Ba₂LaTaO₆ (space group C2/m) / DFT-r2SCAN / unit-cell volume (20 atoms) 323.8 Å³ / volume per atom 16.19 Å³
B1 YN / DFT-PBEsol / cell volume V 114.6 Å³ / number of formula units Z 4
GaCrMoTe₄ (space group R3m) / r2SCAN+rVV10 / conventional cell volume (hexagonal axes, 231 atoms) 5964 Å³
Sc5Ti3As8 (space group Cm) / DFT-r2SCAN / unit cell volume 622.3 Å³ / number of atoms in the cell 32 / volume per atom 19.45 Å³
Pb₂ZnSTe₂ (space group I4/mmm) / SevenNet-0 (machine-learned potential) / unit cell volume 383.8 Å³ / number of formula units Z 2
NaBiCd₂F₈ (space group I4/mmm) / DFT-r2SCAN / volume of the unit cell 324.7 Å³ / number of atoms in the cell 24
La₄NiIn₃ (space group Pmm2) / MACE-MPA-0 (machine-learned potential) / unit-cell volume 243.7 Å³ / number of formula units Z 1
MgZnO₂ (space group Pmn2₁) / MACE-MPA-0 (machine-learned potential) / cell volume 98.05 Å³ / number of formula units Z 2
ZrPd (space group Cmcm) / RPBE / unit-cell volume 157.4 Å³ / number of formula units Z 4 / volume per atom 19.67 Å³
HfAuAgZn (space group F4̄3m) / WC / unit cell volume (16 atoms) 270.7 Å³ / volume per atom 16.92 Å³
ScAs₂I₉ (space group P1) / r2SCAN+rVV10 / unit-cell volume 897.4 Å³ / number of formula units Z 2
Cu₂CrSnS₄ (space group I4̄2m) / MACE-MPA-0 (machine-learned potential) (remark: doubtful: it relaxed to a cell whose proportions differ from the given one's by over 8%) / cell volume (16 atoms) 328.6 Å³